Simulation summary

Zr4Rh4SbAs3 in P-43m; GAM; unit cell volume 235.0 Å³; number of formula units Z 1
cubic Au2Ge in Fm-3m, No. 225; OFR2; unit cell volume (12 atoms) 227.7 Å³
monoclinic CuMoO4 in P2/c, No. 13; SevenNet-l3i5 (machine-learned potential); unit cell volume 136.7 Å³; number of atoms in the cell 12; volume per atom 11.39 Å³
rhombohedral Cr3Ga in R-3m, No. 166; r2SCAN+rVV10; unit cell volume (hexagonal axes, Z = 6) 313.9 Å³
tetragonal TiFe5Al2 in P4/mmm, No. 123; DFT (r2SCAN); unit cell volume 100.3 Å³; number of atoms in the cell 8
orthorhombic Cs16Cu16PoSe15 in Fmm2, No. 42; HSEsol; cell volume V 6340 Å³; number of atoms in the cell 192
orthorhombic Hg3STe2 in Imm2, No. 44; DFT (LDA); conventional cell volume 367.0 Å³; number of formula units Z 2
CSe2 in P-3m1; r2SCAN+rVV10; volume of the unit cell 50.48 Å³; number of formula units Z 1
trigonal Cr5S6; SevenNet-l3i5 (machine-learned potential) (remark: not the ground state); unit cell volume (Z = 2) 355.4 Å³; volume per atom 16.15 Å³
FeB-type YNi in Pnma; PET-OMat (a learned potential that was trained on PBE), at its own relaxed structure and not DFT's; cell volume (Z = 4) 161.3 Å³
rhombohedral MgSnCS in R3m, No. 160; DFT (LDA); volume of the unit cell (hexagonal axes, Z = 3) 240.3 Å³; volume per atom 20.03 Å³
rhombohedral Sc3HfAu4 in R-3m, No. 166; DFT (r2SCAN); volume of the unit cell (hexagonal axes) 466.6 Å³; number of formula units Z 3
orthorhombic MnNi2Ge2 in Cmcm, No. 63; PET-OMat-S (machine-learned potential); conventional cell volume (Z = 4) 281.7 Å³; volume per atom 14.08 Å³
hexagonal RaPt in P6_3/mmc, No. 194; DFT (r2SCAN); unit cell volume (Z = 2) 130.0 Å³
trigonal ordered Si0.5Sn0.25Ge0.25 in P31m, No. 157; DFT (LDA); volume of the conventional unit cell 276.8 Å³; number of atoms in the cell 12
LaHBrI in R3m; DFT (LDA); unit-cell volume (hexagonal axes, 12 atoms) 309.4 Å³
tetragonal MgY2ScO in P4/mmm, No. 123; DFT-PBEsol; cell volume V 101.9 Å³; number of atoms in the cell 5
tetragonal CrAu3 in I4/mmm, No. 139; DFT-PBEsol; unit cell volume 262.3 Å³; number of atoms in the cell 16
orthorhombic SnS in Pmn2_1, No. 31; r2SCAN+rVV10 (remark: doubtful: it relaxed to a cell whose proportions differ from the given one's by over 8%); unit cell volume 105.4 Å³; number of formula units Z 2; volume per atom 26.36 Å³
cubic Cs2SrHgCl6 in Fm-3m, No. 225; DFT (LDA); unit cell volume 1222 Å³; number of formula units Z 4
CsCl-type GdAl in Pm-3m, No. 221; DFT (r2SCAN); cell volume 48.00 Å³; number of formula units Z 1
monoclinic Cu5Pd2O8 in C2/m, No. 12; DFT (r2SCAN); cell volume (Z = 2) 378.0 Å³
tetragonal FeHf2Si2 in P4/mbm, No. 127; DFT (r2SCAN); volume of the unit cell 153.6 Å³; number of atoms in the cell 10
wurtzite HgTe; PBE+D3(BJ); unit-cell volume (Z = 2) 140.1 Å³